wurtzite beryllium selenide [P6_3mc, no. 186] (temperature: 300) was studied in r2SCAN+rVV10, where its lattice thermal conductivity in its best direction at 300 K by the Boltzmann equation in r2SCAN equals 86.03 W/(m K), its mean lattice thermal conductivity with one isotope of each element at 300 K by the Boltzmann equation in r2SCAN equals 199.77 W/(m K), its share of the heat-carrying phonons' scattering that is by four-phonon collisions at 300 K by the Boltzmann equation in r2SCAN equals 7.6 %, its free path beyond which half of the heat is carried at 300 K by the Boltzmann equation in r2SCAN equals 119.1 nm, its lattice thermal conductivity along a at 300 K by the Boltzmann equation in r2SCAN equals 86.03 W/(m K) and its lattice thermal conductivity along b at 300 K by the Boltzmann equation in r2SCAN equals 86.03 W/(m K).
Within r2SCAN meta-GGA, tetragonal Pd7AgGa2 [I4/mmm, no. 139] is found to have a states at the Fermi level per eV per atom of its element (Pd 4d) of 0.35, a states at the Fermi level per eV per atom of its element (Ag 4d) of 0.12, a states at the Fermi level per eV per atom of its element (Ga 4s) of 0.081 and a states at the Fermi level per eV per atom of its element (Ga 4p) of 0.28.
Within r2SCAN meta-GGA, orthorhombic MnRhGe [Ima2, no. 46] is found to have a theoretical band gap of 0.00 eV.
Within r2SCAN meta-GGA, trigonal Na2Tl7 [P-31m, no. 162] is found to have a states at the Fermi level per eV per atom of its element (Tl 6s) of 0.070 and a states at the Fermi level per eV per atom of its element (Tl 6p) of 0.39.
Within r2SCAN meta-GGA, tetragonal Mg5In4 [I4/mmm, no. 139] is found to have a states at the Fermi level of 0.41 per eV per atom.
huntite-type dysprosium aluminium borate was studied in r2SCAN meta-GGA, where its distance to the next valence band equals 0.03 eV.
Within HSE06 hybrid DFT, hexagonal LaZnSi [P-6m2, no. 187] is found to have a density of states within about 0.2 eV of the Fermi level of 0.513 states/eV per atom and a mean Fermi velocity of 4.571 10⁵ m/s.
monoclinic HoCoB5O10 [P2_1/c, no. 14] was studied in r2SCAN+U, where its electron density of states mass equals 27 m_e, its effective density of conduction states at 300 K equals 3.5e+21 per cm³, its distance to the next conduction band of its spin equals 0.00 eV, its distance to the conduction bottom of the other spin equals 2.08 eV, its hole mass equals 46 m_e and its hole density of states mass equals 18 m_e.
tetragonal InAsO4 (indium(III) arsenate) [I4_1/amd, no. 141] was studied in SevenNet-0 (machine-learned potential), where its shear modulus (Hill average) equals 50.05 GPa, its Young's modulus (Hill average) equals 132.7 GPa, its elastic constant C11 equals 182.2 GPa, its elastic constant C12 equals 57.42 GPa, its elastic constant C13 equals 104.0 GPa and its elastic constant C33 equals 323.9 GPa.
Within r2SCAN+U, trigonal BaInCr2O8 [P-3, no. 147] is found to have a log moment slope with log volume of -0.08 and a hydrostatic bulk modulus of 25.5 GPa.
Within r2SCAN with HSE06's shift, non-crystalline Ti28.3Hf5O66.7 (remark: a learned potential made the glass) is found to have a theoretical Tauc gap of 4.095 eV and a refractive index at 633 nm of 2.368.
tetragonal HfZrCO [P4/mmm, no. 123] was studied in OFR2, where its formation energy equals -1.79 eV/atom.
Within r2SCAN meta-GGA, Hf2TaInC2 [P63/mmc] is found to have an elastic constant (C11) of 352 GPa, an elastic constant (C12) of 81.3 GPa, an elastic constant (C13) of 99.1 GPa, an elastic constant (C33) of 296 GPa and an elastic constant (C44) of 117 GPa.
rock-salt tantalum monocarbide [Fm-3m, no. 225] (without spin polarization) was studied in r2SCAN meta-GGA, where its formation energy equals -0.69 eV/atom. Measurements on TaC (Fm-3m) find a formation enthalpy of -34.1 kcal/mol (298.15 K).
tetragonal CeRu4B4 [I4_1/acd, no. 142] was studied in r2SCAN meta-GGA, where its mean interband ε2 from 800 to 2500 nm equals 38.
triclinic C6H6N2O2Te [P-1, no. 2] (1.5 GPa) was studied in PET-OMat-S+D3(BJ) (machine-learned potential) (remark: without LO-TO splitting), where its highest zone-center phonon equals 3322 cm-1.
monoclinic TaNbAsP [Pc, no. 7] (biaxial ε_∥ = +1%, (010) plane) was studied in r2SCAN meta-GGA, where its volume equals 16.9 Å³/atom.
YScTe3 [R-3] was studied in r2SCAN+rVV10, where its density equals 5.25 g/cm³, its energy above competing phases equals 52 meV/atom and its cohesive energy equals 4.73 eV/atom.
Within r2SCAN meta-GGA, tetragonal MnHfN2 [I4_1/amd, no. 141] is found to have a colour CIELAB (L*) of 50, a colour CIELAB (a*) of 7, a colour CIELAB (b*) of -8 and a colour CIELAB (C*) of 11.
Within PBE+U, rutile MnF2 [P42/mnm] (remark: in its own antiferromagnetic order) is found to have a magnetic moment of 0.00 μB/atom.
L10 NiPt [P4/mmm, no. 123] was studied in DFT (PBEsol), where its lowest optical phonon at the zone centre (negative if imaginary) equals 184.1 cm⁻¹.
Within r2SCAN+rVV10, cubic Cs2SrCaCl6 [Fm-3m, no. 225] is found to have a highest NQR line (Cl) of 2.05 MHz.
Cs2Th(PO4)2 [I41/amd] was studied in HSE06 hybrid DFT, where its theoretical least direct gap equals 5.62 eV, its theoretical band gap with spin-orbit coupling equals 5.48 eV and its theoretical least direct gap with spin-orbit coupling equals 5.62 eV.
Within r2SCAN+rVV10, triclinic Zn(AsF6)2 (zinc hexafluoroarsenate) [P-1, no. 2] (T = 300 K) is found to have a lattice thermal conductivity of 1.4 W/(m K), an isotopically pure lattice thermal conductivity of 1.4 W/(m K), a lattice thermal conductivity in 100 nm grains of 1.3 W/(m K), a lattice thermal diffusivity of 0.52 mm²/s, an isochoric heat capacity of 2.74 MJ/(m³ K) and a heat capacity weighted anharmonic linewidth percent of frequency of 3.4.